Calculated properties

MnSnTe4Tl2 (I-42m, No. 121) by r2SCAN+rVV10, harmonic => ratio of the lowest phonon gap's upper edge to its lower (1 if there is no gap) by r2SCAN 1.18, zero-point energy by r2SCAN 16.2 meV per atom, vibrational entropy at 298 K by r2SCAN 419.2 J/(mol K)
Be4MgSe5 (I-4, No. 82), element: Mg by r2SCAN+rVV10, harmonic => ratio of the lowest phonon gap's upper edge to its lower (1 if there is no gap) by r2SCAN 1.46, zero-point energy by r2SCAN 54.5 meV per atom, vibrational entropy at 298 K by r2SCAN 237 J/(mol K), mean frequency of Mg's vibrations by r2SCAN 275 cm⁻¹, mean force constant of Mg by r2SCAN with dispersion forces 121 N/m, root-mean-square displacement of Mg along one axis at 0 K by r2SCAN 0.0569 Å
AgAsO3 (R-3) by r2SCAN, harmonic => ratio of the lowest phonon gap's upper edge to its lower (1 if there is no gap) by r2SCAN 1.03, zero-point energy by r2SCAN 69.1 meV per atom, vibrational entropy at 298 K by r2SCAN 106.0 J/(mol K)
Ga2Y2Zn15 (R-3m, No. 166) by r2SCAN, harmonic => ratio of the lowest phonon gap's upper edge to its lower (1 if there is no gap) by r2SCAN 1, zero-point energy by r2SCAN 25.8 meV per atom, vibrational entropy at 298 K by r2SCAN 707 J/(mol K)
Hf5MoSi4 (P4/m, No. 83) by r2SCAN, harmonic => ratio of the lowest phonon gap's upper edge to its lower (1 if there is no gap) by r2SCAN 1.16, zero-point energy by r2SCAN 41.1 meV per atom, vibrational entropy at 298 K by r2SCAN 284 J/(mol K)
O4SnZr (P2/c, No. 13) by r2SCAN, harmonic => ratio of the lowest phonon gap's upper edge to its lower (1 if there is no gap) by r2SCAN 1, zero-point energy by r2SCAN 68.8 meV per atom, vibrational entropy at 298 K by r2SCAN 108.0 J/(mol K)
Mg2O8Pt3 (C2/m, No. 12) by r2SCAN, harmonic => ratio of the lowest phonon gap's upper edge to its lower (1 if there is no gap) by r2SCAN 1.02, zero-point energy by r2SCAN 74.7 meV per atom, vibrational entropy at 298 K by r2SCAN 214 J/(mol K)
GaO6Y3 (Cmc21, No. 36) by r2SCAN, harmonic => ratio of the lowest phonon gap's upper edge to its lower (1 if there is no gap) by r2SCAN 1.07, zero-point energy by r2SCAN 62.8 meV per atom, vibrational entropy at 298 K by r2SCAN 195 J/(mol K)
ZrTi2Ge (Cmcm) by r2SCAN, harmonic => ratio of the lowest phonon gap's upper edge to its lower (1 if there is no gap) by r2SCAN 1, zero-point energy by r2SCAN 35.1 meV per atom, vibrational entropy at 298 K by r2SCAN 116.8 J/(mol K)
B6Nb (R-3m, No. 166) by r2SCAN, harmonic => ratio of the lowest phonon gap's upper edge to its lower (1 if there is no gap) by r2SCAN 1.01, zero-point energy by r2SCAN 108.8 meV per atom, vibrational entropy at 298 K by r2SCAN 62.3 J/(mol K)
Al7Ni16Zr6 (Fm-3m, No. 225) by r2SCAN, harmonic => ratio of the lowest phonon gap's upper edge to its lower (1 if there is no gap) by r2SCAN 1.25, zero-point energy by r2SCAN 39.6 meV per atom, vibrational entropy at 298 K by r2SCAN 800 J/(mol K)
ThTe2 (P-3m1) by r2SCAN+D4, harmonic => ratio of the lowest phonon gap's upper edge to its lower (1 if there is no gap) by r2SCAN 1.23, zero-point energy by r2SCAN 17.3 meV per atom, vibrational entropy at 298 K by r2SCAN 145.5 J/(mol K)
CoGaLa2O6 (Pmma, No. 51) by r2SCAN+rVV10, harmonic => ratio of the lowest phonon gap's upper edge to its lower (1 if there is no gap) by r2SCAN 1, zero-point energy by r2SCAN 61.9 meV per atom, vibrational entropy at 298 K by r2SCAN 205 J/(mol K)
Si3BAs5 (C2/m) by r2SCAN, harmonic => ratio of the lowest phonon gap's upper edge to its lower (1 if there is no gap) by r2SCAN 1.09, zero-point energy by r2SCAN 51.2 meV per atom, vibrational entropy at 298 K by r2SCAN 231.3 J/(mol K)
Y2AuS (Cmcm) by r2SCAN, harmonic => ratio of the lowest phonon gap's upper edge to its lower (1 if there is no gap) by r2SCAN 1.3, zero-point energy by r2SCAN 27.5 meV per atom, vibrational entropy at 298 K by r2SCAN 148.8 J/(mol K)
cubic copper diselenide (CuSe2) by r2SCAN+rVV10, harmonic => ratio of the lowest phonon gap's upper edge to its lower (1 if there is no gap) by r2SCAN 1.53, zero-point energy by r2SCAN 25.0 meV per atom, vibrational entropy at 298 K by r2SCAN 115.5 J/(mol K)
Co3Ga2Mn3 (R3m, No. 160) by r2SCAN, harmonic => ratio of the lowest phonon gap's upper edge to its lower (1 if there is no gap) by r2SCAN 1, zero-point energy by r2SCAN 38.5 meV per atom, vibrational entropy at 298 K by r2SCAN 219.2 J/(mol K), harmonic heat capacity per volume at 298 K by r2SCAN 3.123 MJ/(m³·K)
HfO5Y2 (Cmcm, No. 63) by r2SCAN, harmonic => ratio of the lowest phonon gap's upper edge to its lower (1 if there is no gap) by r2SCAN 1.02, zero-point energy by r2SCAN 62.1 meV per atom, vibrational entropy at 298 K by r2SCAN 163.2 J/(mol K)
GeO8Pb3 (Immm, No. 71) by r2SCAN, harmonic => ratio of the lowest phonon gap's upper edge to its lower (1 if there is no gap) by r2SCAN 1.11, zero-point energy by r2SCAN 60.4 meV per atom, vibrational entropy at 298 K by r2SCAN 272 J/(mol K)
BeMgS2 (I-42d, No. 122) by r2SCAN, harmonic => ratio of the lowest phonon gap's upper edge to its lower (1 if there is no gap) by r2SCAN 1.17, zero-point energy by r2SCAN 58.8 meV per atom, vibrational entropy at 298 K by r2SCAN 80.8 J/(mol K)
silicon carbide (SiC) (Pa-3, No. 205) by r2SCAN, harmonic => ratio of the lowest phonon gap's upper edge to its lower (1 if there is no gap) by r2SCAN 1.17, zero-point energy by r2SCAN 103.5 meV per atom, vibrational entropy at 298 K by r2SCAN 18.6 J/(mol K); vs experimental value: SiC (phase not stated): standard entropy = 16.61 J/(mol K) (298.15 K)
B4La2O9 (P-1, No. 2) by r2SCAN, harmonic => ratio of the lowest phonon gap's upper edge to its lower (1 if there is no gap) by r2SCAN 1.03, zero-point energy by r2SCAN 105.1 meV per atom, vibrational entropy at 298 K by r2SCAN 198 J/(mol K)
CdBe2Se3 (Fdd2) by r2SCAN, harmonic => ratio of the lowest phonon gap's upper edge to its lower (1 if there is no gap) by r2SCAN 1.63, zero-point energy by r2SCAN 45.2 meV per atom, vibrational entropy at 298 K by r2SCAN 172.2 J/(mol K)
Cu2ScTe4Y (P2/m, No. 10) by r2SCAN, harmonic => ratio of the lowest phonon gap's upper edge to its lower (1 if there is no gap) by r2SCAN 1, zero-point energy by r2SCAN 21.9 meV per atom, vibrational entropy at 298 K by r2SCAN 337.6 J/(mol K)